Calculated properties

formula; space group; system; theory; result
GaInS2Se; No. 8; ε_biax = +1.5% in the (001) plane; HSE06; "calculated min. direct gap 1.464 eV; strain energy per atom 2.224 meV atom⁻¹; avg. in-plane stress (+ = tension) 0.904 GPa"
ordered Mg0.5Hg0.5Te; No. 15; -; r²SCAN; calculated min. direct gap 1.906 eV
ordered Sr0.5Ca0.5SnO3; No. 26; -; HSE06; calculated min. direct gap 3.924 eV
strontium zirconium oxide (SrZrO3); No. 15; (001) surface, thickness t = 8.3 Å; HLE16; calculated min. direct gap 4.522 eV